1. imiterite Ag2HgS2: r2SCAN+rVV10, harmonic lowest cell-doubling phonon frequency (r2SCAN, negative if imaginary) 21 cm-1, max. phonon frequency at q = 0 (r2SCAN, without NAC) 331 cm-1, minimum optical phonon frequency at q = 0 (r2SCAN, imaginary given as negative) 24 cm-1, mode-averaged phonon frequency ω_avg from the r2SCAN meta-GGA 137 cm-1, r2SCAN-calculated energy of zero-point motion 25.5 meV/atom, r2SCAN ratio of the top to the bottom of the first phonon gap (1 if gapless) 1.24